Formula  Space group  Case  Theory  Longest Al–X distance (X = first-shell neighbor) [Å]  Volumetric change [%]
orthorhombic Mo₂Co₃Al  No. 65  at 2 GPa  r2SCAN meta-GGA  2.694  -0.796